DFT results

KZrSnF<sub>7</sub> (potassium zirconium tin fluoride) in No. 53 was studied in r²SCAN, where its highest LO frequency of the IR-active modes equals 561 cm^-1.
Within r²SCAN, CuAu-type CuInS<sub>2</sub> is found to have a highest LO frequency of the IR-active modes of 329 cm^-1.